Calculated properties

CdSe1−xTex (x = 0.5) (space group P6_3mc), randomly substituted solid solution
functional: r²SCAN+rVV10
mixing enthalpy ΔH_mix: 11.2 meV per atom
solid-solution interaction parameter W: 0.089 eV per shared site
volumetric mass density: 5.71 g/cc
relative volume of mixing ΔV_mix/V_Vegard: -0.2 %

SixTc1−xC (x = 0.867) (space group F-43m), randomly substituted solid solution
functional: r2SCAN
mixing enthalpy ΔH_mix: 141.7 meV per atom
solid-solution interaction parameter W: 2.452 eV per shared site
net spin moment ms: 0.07 Bohr magnetons per atom
volumetric mass density: 3.84 g/cc
relative volume of mixing ΔV_mix/V_Vegard: 1.0 %

Sc0.233Sr0.767Ge (space group Cmcm), random alloy
functional: r2SCAN
mixing enthalpy ΔH_mix: 102.9 meV per atom
solid-solution interaction parameter W: 1.151 eV per shared site
volumetric mass density: 4.69 g/cc
relative volume of mixing ΔV_mix/V_Vegard: 1.2 %

In1.75Ga5.25Te10 (space group R32), random alloy
functional: r²SCAN+rVV10
mixing enthalpy ΔH_mix: 4.1 meV per atom
solid-solution interaction parameter W: 0.053 eV per shared site
volumetric mass density: 5.50 g/cc
relative volume of mixing ΔV_mix/V_Vegard: 0.3 %